B1 La2 Pt4 (space group No. 12); r²SCAN; unit-cell volume (28 atoms) 530.3 Å³
In4Al4P4SbAs3 (space group Cm); GGA-PBEsol; unit cell volume 795.0 Å³; number of formula units Z 2
Co2NbSn (space group Fm-3m); r²SCAN; cell volume 233.8 Å³; number of formula units Z 4
As1 Ga3 In1 Sb3 (space group No. 160); HSE12; conventional cell volume (hexagonal axes) 689.1 Å³; number of formula units Z 3; volume per atom 28.71 Å³
Ir1 Pd2 Sb1 Te2 (space group No. 62); GGA-PBEsol; volume of the conventional unit cell 493.0 Å³; number of atoms in the cell 24
Ca1 H2 (space group No. 136); PET-OMAD-S (machine-learned potential); cell volume 91.15 Å³; number of formula units Z 2
Nb1 Se4 Te2 V2 (space group No. 187); r²SCAN+rVV10 (remark: doubtful); cell volume V 211.2 Å³; number of atoms in the cell 9; volume per atom 23.47 Å³
C18H24Au2Cl2N8P2 (space group No. 2); r²SCAN+rVV10; unit-cell volume 609.3 Å³; number of formula units Z 1
Ba1 Mg1 Te2 (space group No. 160); GGA-PBEsol; volume of the conventional unit cell (hexagonal axes, 12 atoms) 393.8 Å³
C1 K16 S16 Se8 Si7 (space group No. 8); r²SCAN+rVV10; volume of the unit cell (Z = 2) 2648 Å³
Hf2Si2TeSe (space group P4mm); PET-MAD-S 1.6 (machine-learned potential); cell volume (6 atoms) 124.1 Å³; volume per atom 20.69 Å³
S1 Se2 Te1 Zn4 (space group No. 6); GGA-PBE; unit cell volume 193.1 Å³; number of formula units Z 1
C1 Ga1 Ir3 (space group No. 221); HSE; unit cell volume 66.20 Å³; number of formula units Z 1
crednerite CuMnO2; r²SCAN+U; unit cell volume 92.72 Å³; number of formula units Z 2
Al1 C2 Ti1 V3 Zn1 (space group No. 8); r²SCAN; unit cell volume (32 atoms) 391.6 Å³
tetragonal WO3 (space group No. 130); CHGNet 0.3.0 (machine-learned potential) (remark: doubtful); conventional cell volume (Z = 4) 231.5 Å³
RhGa3 (space group P42/mnm); r²SCAN+D4; unit cell volume (Z = 4) 272.5 Å³; volume per atom 17.03 Å³
Ba1 Hg1 S2 (space group No. 26); r²SCAN-L; unit cell volume 453.6 Å³; number of atoms in the cell 16
Cr1 P4 Zn3 (space group No. 12); r²SCAN+rVV10; unit cell volume (32 atoms) 496.3 Å³
I2 Rb1 Tl1 (space group No. 160); GGA-PBEsol; unit cell volume (hexagonal axes, 12 atoms) 535.7 Å³
MgSnSb2 (space group I-42d); DFT-LDA; unit-cell volume 530.7 Å³; number of formula units Z 4
Al9 N9 Sr19 (space group No. 12); r²SCAN+rVV10; conventional cell volume (Z = 4) 3801 Å³; volume per atom 25.68 Å³
Ti2Ru7 (space group Fmmm); GGA-PBEsol; conventional cell volume (Z = 4) 515.7 Å³
Mo5 V3 (space group No. 123); PET-OMat-S (machine-learned potential); unit cell volume 118.6 Å³; number of atoms in the cell 8; volume per atom 14.82 Å³
Mg3 Pt2 (space group No. 164); r²SCAN; unit cell volume 91.75 Å³; number of atoms in the cell 5
B3 AlAs; rVV10; unit cell volume (8 atoms) 190.5 Å³; volume per atom 23.81 Å³
Al2 B1 Ga1 P4 (space group No. 156); GFN1-xTB (tight binding); unit-cell volume 154.9 Å³; number of formula units Z 1; volume per atom 19.37 Å³
Ge1 In1 Te3 (space group No. 148); HSE06+D3(BJ); unit-cell volume (hexagonal axes, 30 atoms) 884.6 Å³; volume per atom 29.49 Å³
Cs1 Sc1 Se3 Zn1 (space group No. 63); r²SCAN+rVV10; unit-cell volume 659.8 Å³; number of atoms in the cell 24
As1 Rh1 S1 (space group No. 29); r²SCAN; unit cell volume 196.0 Å³; number of formula units Z 4
AgAsSe2 (space group R-3m); r²SCAN+D3; unit cell volume (hexagonal axes) 252.1 Å³; number of atoms in the cell 12
Cu1 Ga1 Sn1 (space group No. 216); r²SCAN; volume of the unit cell 227.6 Å³; number of atoms in the cell 12